First-principles data

Formula; Space group; Theory; Result
trigonal Fe₂YBa₃O₉; P3̄m1; r2SCAN+U; unit cell volume (15 atoms) 202.2 Å³
Cr3Si-type Mo₃Si; -; LDA; "volume of the conventional unit cell (Z = 2) 112.6 Å³; volume per atom 14.07 Å³"
orthorhombic InGaPSb; I2₁2₁2₁; HSE06; "unit cell volume 433.6 Å³; number of atoms in the cell 16"
trigonal Al₂InP₃; P3m1; LDA; "unit cell volume 130.8 Å³; number of formula units Z 1; volume per atom 21.80 Å³"
hexagonal Sn₂GaLa₂Ge; P6̄m2; r2SCAN; "volume of the conventional unit cell 161.3 Å³; number of formula units Z 1"
trigonal ordered Mg₀.₅Zn₀.₅Te; P3m1; PET-MAD-S 1.6 (machine-learned potential); volume of the unit cell (4 atoms) 124.2 Å³
monoclinic In₂Ba₁₀N₃; C2/m; r2SCAN+rVV10; unit cell volume (60 atoms) 2120 Å³
Li3LuAs2; P-3m1; PET-MAD-S 1.6 (machine-learned potential); "unit cell volume 100.2 Å³; number of atoms in the cell 6"
Ti2VIn; Fm-3m; r2SCAN; "volume of the unit cell (Z = 4) 280.2 Å³; volume per atom 17.51 Å³"
tetragonal AlKTe₂; I4/mcm; PET-OMat-S+D3(BJ) (machine-learned potential); "conventional cell volume 495.9 Å³; number of atoms in the cell 16"
monoclinic GaCuI₂Br₂; C2/m; vdW-DF-cx; unit cell volume (12 atoms) 335.0 Å³
cubic Re₄Nb₃Zr; Im3̄m; r2SCAN; "cell volume V 265.6 Å³; number of formula units Z 2; volume per atom 16.60 Å³"
monoclinic Pd₃NiZrHf₂As₄; Pm; r2SCAN; "volume of the unit cell 193.5 Å³; number of formula units Z 1"
monoclinic Ga₂Au₈Ca; C2/m; r2SCAN; unit cell volume (Z = 2) 404.8 Å³
monoclinic CuVI₂F; P2/m; LDA; "cell volume V (Z = 1) 110.7 Å³; volume per atom 22.14 Å³"
tetragonal TiBaO₂S; P4/mmm; r2SCAN; "cell volume 80.84 Å³; number of formula units Z 1; volume per atom 16.17 Å³"